Calculated properties

We ran r²SCAN + spin-orbit coupling on conduction electrons in K2Zr(BO3)2 [R-3m] and found that its Seebeck coefficient at 300 K (doping 1e+18 per cm³) is -512 μV/K, its Seebeck coefficient at 300 K (doping 1e+19 per cm³) is -316 μV/K, its Seebeck coefficient at 300 K (doping 1e+20 per cm³) is -139 μV/K and its Seebeck coefficient at 300 K (doping 1e+21 per cm³) is -39 μV/K.